Calculated properties

At the Boltzmann equation in r2SCAN+rVV10 level, lepidocrocite-type vanadium(III) oxyhydroxide (Cmc21) (temperature: 300) shows an average frequency-normalised phonon broadening at 300 K from r2SCAN including dispersion interactions of 1.3 % and a r2SCAN BTE coherent share of κ_lat at 300 K of 1.03 %.